DFT results

Nb$_2$W$_2$C$_3$ in Imm2, #44 | PET-OMat-S (machine-learned potential) | unit cell volume: 169.5 Å³ | number of atoms in the cell: 14 | volume per atom: 12.11 Å³
pyrochlore Ca$_2$Ta$_2$O$_7$ | r2SCAN meta-GGA | unit cell volume: 1136 Å³ | number of atoms in the cell: 88